Computed values

Sc8CP3Te4 in R-3m by r2SCAN → imaginary dielectric function ε_2 (interband only) at 3 eV 11, imaginary dielectric function ε_2 (interband only) at 5 eV 9.7
P4SiSnZn2 in No. 82, V_Si by r²SCAN with HSE06 band edges (remark: further charges may be stable) → ε(2+/+) − E_v 0.10 eV, E_c − ε(2+/+) 1.84 eV, ε(+/0) − E_v 0.43 eV, E_c − ε(+/0) 1.52 eV, ε(0/2-) − E_v 1.94 eV, E_c − ε(0/2-) 0.01 eV
NaTiSbO5 in C2/c by HSE06 → computed direct band gap 4.55 eV, computed electronic band gap E_g with SOC included 4.52 eV, computed lowest direct bandgap including spin-orbit interaction 4.55 eV
Au2PbY2 in No. 136 by r2SCAN → unscreened plasma frequency 3.00 eV, square root of the mean-square Fermi velocity 5.28 ×10⁵ m/s, ρ_0λ product 31.8 ×10⁻¹⁶ Ω m², min. plasma freq. 2.69 eV, maximum plasma frequency 3.55 eV, figure of merit ρλ along the optimal transport axis 21.3 ×10⁻¹⁶ Ω m²
Fe2NiPd in No. 139 by r2SCAN → mean atomic volume 12 Å³ per atom
Cs3ErS6Y2 in No. 12 by r²SCAN+rVV10 (remark: 4f levels left out) → ΔE_hull 3 meV per atom, ρ_calc 4.56 g cm⁻³
C14H18Br2N2Pd in No. 2 by r²SCAN+rVV10 → ΔE_hull 140 meV per atom, cohesive energy of the solid 4.65 eV atom⁻¹, ρ_calc 2.17 g cm⁻³
Nb4Si5V2 in No. 72 by r2SCAN → enthalpy of formation -0.7 eV atom⁻¹
BLa3N2O3 in No. 62 by r2SCAN (remark: without LO-TO splitting) → ω_max(Γ) 1189 cm⁻¹
PdIn6Sn2 in Amm2 by r2SCAN → imaginary dielectric function ε_2 (interband only) at 0.5 eV 159, imaginary dielectric function ε_2 (interband only) at 0.75 eV 111, imaginary dielectric function ε_2 (interband only) at 1 eV 82, imaginary dielectric function ε_2 (interband only) at 1.25 eV 68, imaginary dielectric function ε_2 (interband only) at 1.5 eV 46, imaginary dielectric function ε_2 (interband only) at 2 eV 23
L21 Cu2InPr by r2SCAN → enthalpy of formation -0.3 eV atom⁻¹
Zr8Pd3Ag in P4/mmm by r2SCAN → ρλ product along the least favorable axis 28.6 ×10⁻¹⁶ Ω m²